crystal, symmetry, system, theory, remark, volume [Å3/atom]
Ba3Fe2TiO8, Ama2, -, r2SCAN+U, -, 14
Pb3Nb4O13, R3m, -, r2SCAN meta-GGA, -, 15
ZrCoGe2, Pbam, -, r2SCAN meta-GGA, -, 15
Cr₃MnIn₂, "P4mm, tetragonal", -, DFT (PBEsol), doubtful, 15
BaLaZn₂In₂, "P-3m1, trigonal", -, BLYP, -, 31
OsSn, "P2₁3, cubic", -, r2SCAN meta-GGA, -, 17
Pb₄Sn₃S₆Se, "Cm, monoclinic", under uniaxial strain of +2% in the [010] direction, SG4, -, 25
ordered Sr₀.₅Ca₀.₅O, "P-3m1, trigonal", -, rigid-ion Morse (force field), -, 15